Formula & Symmetry & Case & Functional & Remark & Result \\
\hline
HfNbSi & I4/mmm & - & r2SCAN & - & ρ × λ (worst axis) 18.1 ×10⁻¹⁶ Ω m² \\
MgCu2Si2 & I4/mmm & - & PBEsol & - & shear modulus G 27 GPa; Young's modulus E 75 GPa \\
Fe2RhO & P3m1 & - & r2SCAN & - & average Bader charge of Fe 0.90 e; average Bader charge of Rh -0.58 e; average Bader charge of O -1.22 e \\
CaFe2Al3 & Cmcm & neutral vacant Al site (8-fold site), vs. pure elements, 24 atoms/cell & SOGGA & doubtful: it includes the strain energy of another functional's geometry & ΔEf 2.8 eV \\
Hg4P6N12S & I-43m & - & PET-OMat-S (machine-learned potential) & - & lowest zone-centre optic mode frequency (negative when imaginary) 61.74 cm^-1 \\
Tl(0001) on top of ZrO2(210) (polar orthorhombic hafnia type) & - & - & r2SCAN+rVV10 & - & separation between the metal and substrate slabs 2.25 Å \\
Ni3Pd3Pt & R-3 & - & r2SCAN & - & elastic stiffness constant C11 283 GPa; elastic stiffness constant C12 153 GPa; elastic stiffness constant C13 136 GPa; elastic stiffness constant C33 309 GPa; elastic stiffness constant C44 64.5 GPa; elastic stiffness constant C14 -12.9 GPa \\
Ti3NiIr2Ga2Al & Amm2 & - & r2SCAN & - & mean atomic volume 15 Å^3/atom \\